Computed values

| crystal | symmetry | functional | result |
|---|---|---|---|
| Al₃Ba₃In₈ | C2/m | r2SCAN | volume 28.2 Å³/atom |
| MoP | P-6m2 | PBEsol | resistivity at 300 K of a square wire 8 nm wide 16.4 μΩ cm |
| MnPd₂ | Pnma | r2SCAN | elastic constant (C11) 265 GPa; elastic constant (C12) 122 GPa; elastic constant (C13) 78.2 GPa; elastic constant (C22) 200 GPa; elastic constant (C23) 132 GPa; elastic constant (C33) 260 GPa |
| AsBrSr₂ | R-3m | r2SCAN+rVV10 | volume 32.5 Å³/atom |